Calculated properties

Task: estimate the r²SCAN result for BaGa2Sb2O7 (R32).
Answer: strongest Raman line 583 cm-1, strongest Raman line percent of area 27, strongest Raman line efficiency 130 ×10⁻⁹ per cm per sr, total Raman efficiency 490 ×10⁻⁹ per cm per sr and mean electronic permittivity 3.37

Q: What does r²SCAN+rVV10 and r²SCAN give for AgGaSiSe4 (I-4)?
A: The strongest Raman line is 135 cm-1, the strongest Raman line percent of area is 32, the strongest Raman line efficiency is 1900 ×10⁻⁹ per cm per sr, the total Raman efficiency is 5900 ×10⁻⁹ per cm per sr and the mean electronic permittivity is 6.95.